Crystal	Functional	Remark	Result
P-3m1 Cs₂PtC₂(10-10) on Fd-3m Ge(110)	r²SCAN+rVV10	-	work of separation (WoS) 0.383 J m⁻²; smallest cross-interface atomic separation 3.64 angstrom; interface dipole potential step ΔV -2.74 eV
Cm InGa₃N₄(010) [wurtzite (11-20)] on F-43m AlP(110), coincidence cell 2	r²SCAN+rVV10	-	work of separation (WoS) 1.45 J m⁻²; smallest cross-interface atomic separation 1.73 angstrom; interface dipole potential step ΔV -0.896 eV
Pnma Sb₂S₃(100) on I4/mmm BaO₂(001)	r²SCAN+rVV10	-	work of separation (WoS) 0.321 J m⁻²; smallest cross-interface atomic separation 2.83 angstrom; interface dipole potential step ΔV 0.452 eV
P-6m2 WC(10-10) on Pmc2₁ InGaN₂(100) [wurtzite (11-20)]	r²SCAN+rVV10	this method failed a lab check: work of separation	work of separation (WoS) 2.55 J m⁻²
Pnma Ca₂GeO₄(010) on Fd-3m Si(110)	r²SCAN+rVV10	-	work of separation (WoS) 1.51 J m⁻²; smallest cross-interface atomic separation 1.69 angstrom; interface dipole potential step ΔV -1.99 eV
Pb(111)/C-ended W₂C(110) interface	r²SCAN+rVV10	-	interfacial cleavage energy 1.48 J m⁻²; work of adhesion (capped at twice the metal surface energy) 0.931 J m⁻²; Young contact angle θ_Y 0 °; interlayer distance at the interface 2.28 angstrom
Pmmn Cu3Al(001) on P-3m1 PtSe2(0001)	r²SCAN+rVV10	-	work of separation (WoS) 0.93 J m⁻²; smallest cross-interface atomic separation 2.30 angstrom; work function of Cu₃Al minus that of PtSe₂ -0.18 eV
P4₂/nmc ZrO₂(101) on Pmmm KAuO₂(001)	r²SCAN+rVV10	-	work of separation (WoS) 0.22 J m⁻²; smallest cross-interface atomic separation 2.93 angstrom; interface dipole potential step ΔV 1.29 eV
Im-3m Nb(110) on P21/m MoTe2(001)	r²SCAN+rVV10	-	work of separation (WoS) 1.72 J m⁻²; smallest cross-interface atomic separation 2.72 angstrom; work function of Nb minus that of MoTe₂ 0.03 eV
F-43m BAs(110) on P4mm PbTiO₃(100)	r²SCAN+rVV10	-	work of separation (WoS) 0.81 J m⁻²; smallest cross-interface atomic separation 1.40 angstrom; interface dipole potential step ΔV 0.99 eV
P4/mmm CoPt(001) on Pnma NiSi(001)	r²SCAN+rVV10	-	work of separation (WoS) 4.19 J m⁻²; smallest cross-interface atomic separation 2.20 angstrom; work function of CoPt minus that of NiSi -0.19 eV
Ni(001)/ZrN(110) interface	r²SCAN+rVV10	-	interfacial cleavage energy 3.65 J m⁻²; work of adhesion (capped at twice the metal surface energy) 3.65 J m⁻²; Young contact angle θ_Y 75.4 °; interlayer distance at the interface 1.98 angstrom
Au(111)/tetragonal zirconia-structured HfO₂(001) interface	r²SCAN+rVV10	this method failed a lab check: a work of adhesion's change between two substrates	interfacial cleavage energy 0.56 J m⁻²; work of adhesion (capped at twice the metal surface energy) 0.56 J m⁻²; Young contact angle θ_Y 123 °
P4/mmm TiAl(110) on Cc Ga₂Se₃(010)	r²SCAN+rVV10	this method failed a lab check: work of separation	work of separation (WoS) 1.45 J m⁻²
Im-3m Ta(110) on I-42d ZnSnP₂(110)	r²SCAN+rVV10	this method failed a lab check: work of separation	work of separation (WoS) 3.15 J m⁻²
Fm-3m Co2MnSi(110) on Pm-3m Ba3SnO(110)	r²SCAN+rVV10	-	work of separation (WoS) 1.18 J m⁻²; smallest cross-interface atomic separation 3.10 angstrom; work function of Co₂MnSi minus that of Ba₃SnO 3.03 eV
Fd-3m La₂Zr₂O₇(110) on F-43m LuNiSb(110)	r²SCAN+rVV10	-	work of separation (WoS) 1.00 J m⁻²; smallest cross-interface atomic separation 2.01 angstrom; interface dipole potential step ΔV -1.21 eV
Pmn2₁ Cu₃PSe₄(010) on R-3 BaSnF₆(11-20)	r²SCAN+rVV10	-	work of separation (WoS) 0.222 J m⁻²; smallest cross-interface atomic separation 2.75 angstrom; interface dipole potential step ΔV -0.181 eV
Ca(001) on W2C(111) (ζ-Fe2N structure)	r²SCAN+rVV10	-	interfacial cleavage energy 2.37 J m⁻²; work of adhesion (capped at twice the metal surface energy) 1.10 J m⁻²; Young contact angle θ_Y 0 °; interlayer distance at the interface 1.65 angstrom
F-43m YNiBi(110) on Fm-3m PbSe(110)	r²SCAN+rVV10	-	work of separation (WoS) 1.88 J m⁻²; smallest cross-interface atomic separation 2.48 angstrom
Fm-3m Pt(111) on Fd-3m Si(111), coincidence cell 2	r²SCAN+rVV10	this method failed a lab check: work of separation	work of separation (WoS) 3.98 J m⁻²
Fm-3m NiO(100) on Fm-3m MgS(100)	r²SCAN+rVV10	-	work of separation (WoS) 0.70 J m⁻²; smallest cross-interface atomic separation 2.07 angstrom; interface dipole potential step ΔV -0.06 eV
P6/mmm TiB₂(10-12) on Fm-3m NiO(100)	r²SCAN+rVV10	this method failed a lab check: work of separation	work of separation (WoS) 3.10 J m⁻²
I-42d ZnSnP₂(110) on P-4m2 Ga₂AsP(100) [zincblende (110)]	r²SCAN+rVV10	-	interfacial separation energy per unit area 1.99 J m⁻²; min. cross-interface atomic distance 2.33 angstrom; interfacial dipole shift 0.01 eV